Mg2MnF6 (space group P-31m) was studied in r2SCAN+U+rVV10, where its conventional cell volume equals 102.2 Å³ and its number of atoms in the cell equals 9.

LiGaSe2 (space group I-42d) was studied in DFT-HSE06, where its unit cell volume (Z = 4) equals 374.6 Å³ and its volume per atom equals 23.41 Å³.

Within DFT-PBEsol, SrNiCuZn (space group R3m) is found to have a conventional cell volume (hexagonal axes) of 232.5 Å³ and a number of atoms in the cell of 12.

Within r2SCAN+SOC, In2Al2AsBi3 (space group R3m) is found to have a unit-cell volume (hexagonal axes, 24 atoms) of 787.8 Å³ and a volume per atom of 32.83 Å³.

Within DFT-r2SCAN, Y3Sc5O4 (space group C2) is found to have a volume of the unit cell of 416.1 Å³, a number of formula units Z of 2 and a volume per atom of 17.34 Å³.

Nb2CN (space group Imma) was studied in DFT-PBEsol, where its conventional cell volume equals 345.1 Å³ and its number of atoms in the cell equals 32.

ZnSnF6 (space group R-3) was studied in DFT-PBEsol, where its conventional cell volume (hexagonal axes) equals 325.0 Å³ and its number of formula units Z equals 3.

Li2GeO3 (space group Imm2) was studied in DFT-r2SCAN, where its unit cell volume (Z = 2) equals 125.2 Å³ and its volume per atom equals 10.43 Å³.

Within vdW-DF-cx, HfTiSi2 (space group Cmmm) is found to have a unit cell volume of 127.7 Å³ and a number of formula units Z of 2.

Within DFT-PBEsol, TaWAl10 (space group P312) is found to have a cell volume V of 186.5 Å³ and a number of formula units Z of 1.

Within DFT-r2SCAN, BiMg2AlMo6O24 (space group R3) is found to have a conventional cell volume (hexagonal axes) of 1756 Å³, a number of atoms in the cell of 102 and a volume per atom of 17.22 Å³.

Within r2SCAN+U, Rb3CdFe2F9 (space group C2) is found to have a cell volume V of 461.4 Å³ and a number of atoms in the cell of 30.